Simulation summary

compound & symmetry & theory & unit cell volume [Å³] & number of atoms in the cell \\
\hline
LiCuHgSiS4 & I-4 & r²SCAN & 317.5 & 16 \\